Task: estimate the PET-OMat-S (machine-learned potential) result for monoclinic InAu5 (C2/m).
Answer: lowest zone-centre optic mode frequency (negative when imaginary) 41.51 1/cm

Task: estimate the r2SCAN+rVV10 result for rhombohedral SnMgGe2O6 (R3).
Answer: lowest zone-centre optic mode frequency (negative when imaginary) 110.5 1/cm